formula; space group; theory; remark; bulk modulus [GPa]
MnTaS4; P2/m; r²SCAN+rVV10; -; 37
BaPt2P; I41/amd; r²SCAN+rVV10; -; 97
BiMg2IrO8; Cmmm; r²SCAN; -; 140
CuPd2O5; C2/c; r²SCAN; -; 188
CrAu4Mg3; I4/mmm; SevenNet-l3i5 (machine-learned potential); "not the ground state; doubtful: it relaxed to a cell whose proportions differ from the given one's by over 8%"; 83
YAuGe; P6_3mc; r²SCAN; -; 101
K2PdTe3O12; R-3m; r²SCAN; -; 116
Ca2ZnP2; P2_1/c; r²SCAN; -; 60
Pt2Ni3Cu; P4/mmm; MACE-MPA-0 (machine-learned potential); -; 200
Ni9Ga2Sn; P4/mmm; r²SCAN; -; 196
Sr2Ca6IrAg; Fm-3m; r²SCAN; -; 23
Mn3SiO8; P2/m; r²SCAN+U; -; 265